Calculated properties

Ag3SSe3V (R3m) by r²SCAN => conventional cell volume (hexagonal axes, 24 atoms) 684.2 Å³
HfO8Sn3 (P2/m) by GAM => unit-cell volume (Z = 1) 152.4 Å³, volume per atom 12.70 Å³
BeMg3SeTe3 (Amm2) by MACE-MPA-0+D3(BJ) (machine-learned potential) => unit cell volume (16 atoms) 451.4 Å³
GaIn3N3Sb (P3m1) by SCAN+rVV10 => volume of the unit cell 147.5 Å³, number of formula units Z 1, volume per atom 18.43 Å³
Mg3GaAs (Pm-3m) by PET-MAD-S 1.6 (machine-learned potential) => volume of the unit cell (Z = 1) 124.2 Å³
Ag2HgI4 (silver tetraiodomercurate) (I-42m) by rVV10 => unit cell volume (Z = 2) 527.5 Å³, volume per atom 37.68 Å³
Cd2SnO4 (cadmium stannate) (Pbam) by HSE06 => cell volume 177.1 Å³, number of atoms in the cell 14, volume per atom 12.65 Å³
Cd2Cl6KRb (Cmcm) by r2SCAN+rVV10 => unit-cell volume 1207 Å³, number of formula units Z 4, volume per atom 30.17 Å³
TiO2-II (Pbcn) by LDA => unit cell volume 119.1 Å³, number of atoms in the cell 12
Ru2TeY2 (P6_3/mmc) by r²SCAN => conventional cell volume 244.8 Å³, number of formula units Z 2
NbPdSe5 (Cmcm) by r2SCAN+rVV10 => unit cell volume 630.3 Å³, number of atoms in the cell 28
Co2Zr (Fd-3m) by rSCAN => volume of the unit cell (24 atoms) 319.8 Å³
BeGe2P2 (P222) by r2SCAN+rVV10 => volume of the conventional unit cell (80 atoms) 1470 Å³, volume per atom 18.37 Å³
L10 FeNi (P4/mmm) by LDA => cell volume (Z = 1) 20.94 Å³
NpCl3 (neptunium trichloride) (P6_3/m) by SevenNet-0+D3(BJ) (machine-learned potential) => cell volume V 193.4 Å³, number of atoms in the cell 8, volume per atom 24.18 Å³
Ag2CuIn (Pmmm) by HISS => cell volume V 68.77 Å³, number of formula units Z 1
Cr2Rh5Ru5 (P-4m2) by r²SCAN => volume of the unit cell (12 atoms) 159.7 Å³
C2H8Cl5Hg2N (P2_1/c) by r2SCAN+rVV10 => volume of the conventional unit cell (72 atoms) 1086 Å³
BeTe4Zn3 (P-43m) by PBEsol => unit cell volume (8 atoms) 211.2 Å³
Ca4SSe3 (P4/mmm) by PBEsol => cell volume 196.4 Å³, number of formula units Z 1
AuPd (R-3m) by PET-MAD-S 1.6 (machine-learned potential) => conventional cell volume (hexagonal axes) 97.80 Å³, number of atoms in the cell 6
CGeSiSn (P3m1) by MS-B86bl => unit cell volume (4 atoms) 74.97 Å³
Hg2Zn5O7 (I-4m2) by r²SCAN => unit cell volume (Z = 2) 370.1 Å³, volume per atom 13.22 Å³
GaNV3 (Cmcm) by PBEsol => unit cell volume (20 atoms) 232.1 Å³